Computed values

When Sc₃SnB (scandium tin boride) in Pm3̄m is calculated with Ziman's formula (on r2SCAN's electron-phonon coupling, with PBEsol's spin-orbit correction), the rise of the phonon-limited resistivity with temperature at 300 K in r2SCAN, with any correction for spin-orbit coupling is 0.422 % per K.
We ran Ziman's formula (on r2SCAN's electron-phonon coupling, with PBEsol's spin-orbit correction) on HfNbInC in P-3m1 and found that its rise of the phonon-limited resistivity with temperature at 300 K in r2SCAN, with any correction for spin-orbit coupling is 0.388 % per K.